With r2SCAN with HSE06's shift, we obtain for amorphous Se-Sb-Ge (29 at.% Sb and 10 at.% Ge, balance Se) (remark: a learned potential made the glass) an optical constant n at 1550 nm of 3.021. With r2SCAN, we obtain for In2 Mg5 Sn2 (space group No. 12) an elastic stiffness C46 of -1.0 GPa. With r2SCAN, we obtain for O7 Sr1 Ta2 Tl2 (space group No. 139) a ΔE(VB1–VB2) of 0.00 eV. Calculations on In4 La2 Mg1 Zn3 (space group No. 115) with r2SCAN yield a width of the hyperbolic region of 0.00 eV and an average interband ε₂ between 800 and 2500 nm of 33. With LDA, we obtain for Cu2CdI4 (space group I-42m) a lowest optical phonon frequency at Γ (imaginary shown as negative) of 47.66 cm^-1. Calculations on amorphous Al-Zr-O (cation ratio Al:Zr = 77:23) with r2SCAN+rVV10 (remark: a learned potential made the glass; this method failed its lab check; its conductivities tend to be low) yield a κ_AF at 300 K of 1.26 W/(m K) and a thermal diffusivity a (T = 300 K) of 0.505 mm²/s. Calculations on Rb4AuBr3 (space group Cmmm) with HSE06 yield an a-axis lattice constant of 9.941 angstrom, a lattice parameter b of 14.04 angstrom and a c lattice constant of 4.953 angstrom. With HSE06+SOC, we obtain for Ba2 Bi1 Ca2 O1 P1 (space group No. 107) a thermopower S (undoped, a direction, 900 K) of 2 uV/K, an intrinsic Seebeck coefficient along the c axis at 300 K of -514 uV/K, an intrinsic Seebeck coefficient along the c axis at 600 K of -376 uV/K and an intrinsic Seebeck coefficient along the c axis at 900 K of -292 uV/K.